At the r2SCAN+U level, rubidium thallium plutonium chloride (Rb₂TlPuCl₆) in P2₁/c shows a magnetisation of 0.17 T. According to r²SCAN, rubidium hafnium fluoride (Rb₃HfF₇) in Cm has a distance to the next valence band of 0.00 eV. At the HSE06 level, silver vanadium chloride (Ag₃VCl₇) in Cm shows a sizes of the largest moments within atomic spheres (V) of 0.99 μB. According to SevenNet-0 (machine-learned potential), the (112̄0) facet of ordered CdS₀.₂Te₀.₈ in R3m (film 4.5 angstroms in thickness) has a surface energy of 0.12 J/m². At the r²SCAN level, intermetallic TiV₄Mo in F4̄3m shows an elastic constant (C11) of 231 GPa, an elastic constant (C12) of 175 GPa and an elastic constant (C44) of 20.3 GPa. According to r2SCAN+rVV10 shifted to the HSE06 gap, potassium samarium magnesium chloride (KSmMgCl₆) in P3̄1c has a refractive index at long wavelengths of 1.66, an electronic permittivity of 2.75, a refractive index at 589 nm of 1.68, a birefringence at long wavelengths of 0.024, a birefringence at 589 nm of 0.026 and a Abbe number of 44. At the RPA+ on r2SCAN's orbitals level, vacancy-assisted diffusion of substitutional chlorine on oxygen sites in rock-salt magnesium oxide (+1 charge state) (remark: At the highest saddle the closed shell isn't the lowest electronic state; this method missed its lab check) shows a migration barrier (in all three dimensions) of 4.88 eV. According to r²SCAN, intermetallic La₂AgGa₄Al₃ in P4̄m2 has a bulk modulus of 78 GPa. According to r2SCAN+rVV10, C2H3ON5 in P21/m has a nearest neighbours (H–N) of 1.02 Å, a nearest neighbours (C–O) of 1.23 Å, a nearest neighbours (N–N) of 1.30 Å and a nearest neighbours (C–N) of 1.32 Å. According to r2SCAN+U+rVV10, potassium bismuth copper chloride (KBiCuCl₆) in C2 has a nearest neighbours (Cu–Cl) of 2.30 Å, a nearest neighbours (Bi–Cl) of 2.62 Å and a nearest neighbours (K–Cl) of 3.09 Å. According to r2SCAN+rVV10, the TiN(001)/Nb₂C(011̄1) (anti-CdI2 type) interface has a work of separation of 3.01 J/m², a work of adhesion (at most twice the metal's surface energy) of 3.01 J/m², a contact angle of 46.4 degrees and a spacing of 2.07 Å. At the AM05+U+SOC level, NiC₂N₂Se₂ in C2/m (remark: doubtful) shows a mean electron effective mass of 1.33 electron masses. Experiment gives Bi2Te2S (R-3m) a density of 7.3 g/cm³ (tetradymite). According to vdW-DF-cx, tetradymite (Bi₂Te₂S) has a density of 7.56 g/cm³ and an energy above competing phases of -13 meV/atom. At the HSE06 level, scandium platinum phosphide (ScPt₅P) in P4/mmm shows a theoretical band gap with spin-orbit coupling of 0.00 eV. According to HSE06, BaO₂ (barium peroxide) in Pnma has a theoretical least direct gap of 5.17 eV and a theoretical band gap with spin-orbit coupling of 5.12 eV. According to BLYP, intermetallic YPt₂Al₃ in P6/mmm has a density of states within about 0.2 eV of the Fermi level of 0.426 states/eV per atom. According to r²SCAN, intermetallic Ta₂Rh₉Zn in P4/mmm has a unscreened plasma energy of free electrons of 5.00 eV, a least unscreened plasma energy over polarisations of 4.14 eV, a sunlight absorbed by an opaque piece of 34 %, a daylight through a 10 nm film of 14 %, a width of hyperbolic range of 0.00 eV and a mean interband ε2 from 800 to 2500 nm of 54. At the r²SCAN level, PbVO₃Cl in Pnma shows a formation energy of -2.06 eV per atom. According to r2SCAN+rVV10 shifted to the HSE06 gap, ordered Rb₀.₅Li₀.₅Br₀.₅Cl₀.₅ in Cmcm has a refractive index at 589 nm (along a) of 1.66, a refractive index at 589 nm (along b) of 1.66 and a refractive index at 589 nm (along c) of 1.65. At the r2SCAN+rVV10 with HSE06 band edges level, a film of monoclinic AlNbO₄(110) on cubic LuNiSb(110) shows a valence offset (film less substrate) of -4.30 eV and a conduction offset (film less substrate) of 0.47 eV. According to r²SCAN, intermetallic Y₁₂Co₆Ag in Im3̄ has a density of 5.56 g/cm³, an energy above competing phases of 32 meV/atom, a cohesive energy of 4.32 eV/atom and a states at Fermi level of 0.84 per eV per atom. At the HSE06 level, K₂YO₆I in Fm3̄m (ε_biax = +2% in the (001) plane) shows a density of 4.527 g/cm³, a mean distance to the nearest neighbour of 2.122 Å, a shortest distance from Y to its first shell of neighbours of 2.205 Å, a longest distance from Y to its first shell of neighbours of 2.304 Å and a strain normal to the (001) plane of -0.794 %. At the r²SCAN level, Mg3BiN in P63/mmc shows a shear modulus of 53 GPa and a Young's modulus of 129 GPa. At the HSE06 level, calcium hydroxide-II shows a theoretical band gap of 6.30 eV. At the r²SCAN level, the (110) facet of intermetallic CoNi₄Al₅ in C2/m (film 7.6 angstroms in thickness) shows a mean distance to the nearest neighbour of 2.382 Å, a distance between the film's outermost nuclei of 6.727 Å and a shortest distance between two atoms of 2.289 Å. According to r²SCAN, intermetallic ScRhSn₄ in I4/mcm has a plasma frequency of 2.91 eV, a rms Fermi velocity of 4.59 ×10⁵ m/s, a resistivity times mean free path of 28.5 ×10⁻¹⁶ Ω m², a lowest plasma frequency of 2.86 eV, a highest plasma frequency of 2.93 eV and a resistivity times mean free path along best axis of 28.4 ×10⁻¹⁶ Ω m². According to r2SCAN+rVV10, a cubic RuSi(110)/cubic GaN(110) junction has a work of separation of 2.81 J/m², a shortest distance across of 1.74 Å and an interface dipole of 0.803 eV. At the r2SCAN+rVV10 with HSE06 band edges level, a tin-on-indium substitution (Sn(In)) in silver cadmium indium sulfide (AgCd₂InS₄) in I4̄2m (in the growth regime where the defect forms most readily) (remark: further charges may be stable) shows a formation energy with Fermi level at valence band top (charge +1) of -0.62 eV and a formation energy with Fermi level at valence band top (charge -1) of 3.07 eV. According to r2SCAN+SOC, mobile electrons in orthorhombic lanthanum scandate has a highest power factor over relaxation time (with a coefficient of at least 100 microvolt per K, 300 K) of 4.7 ×10¹⁰ W/(m K² s). According to r2SCAN+rVV10, amorphous La54Ti46 oxide (remark: a learned potential made the glass) has a harmonic heat capacity (500 K) of 0.494 J/(g K) and a harmonic heat capacity (600 K) of 0.509 J/(g K). According to r2SCAN+rVV10 shifted to the HSE06 gap, cesium yttrium zirconium selenide (Cs₂Y₂ZrSe₆) in C2/m has a refractive index at 589 nm (perpendicular to the ab plane) of 2.40, a refractive index at 589 nm (along a) of 2.66 and a refractive index at 589 nm (along b) of 2.67. At the r²SCAN level, calcium niobium nitride (Ca₅NbN₅) in Cm (remark: signs depend on the cell's orientation) shows a piezoelectric stress coefficient (e31) of -0.04 C/m², a piezoelectric stress coefficient (e32) of 0.20 C/m², a piezoelectric stress coefficient (e33) of -0.08 C/m² and a piezoelectric stress coefficient (e35) of 0.18 C/m².